Computed values

## hexagonal Cs2Pb2(CO3)TeF2 (P-6m2, no. 187)
DFT-r2SCAN results
density: 5.83 g/cm³
energy above competing phases: 29 meV/atom
cohesive energy: 4.26 eV/atom

## amorphous (In2O3)0.518(Ga2O3)0.3(ZnO)0.182
r2SCAN+rVV10 results
remark: a learned potential made the glass
density: 6.25 g/cm³